At the r²SCAN+U level, trigonal NaMgNpBr₆ in P3̄1c shows a magnetisation μ_0M of 0.16 T.

According to r²SCAN with HSE06's shift, amorphous Ti74Bi26 oxide (remark: a learned potential made the glass) has a calculated Tauc optical gap of 3.67 eV and a refractive index n at λ = 633 nm of 2.424.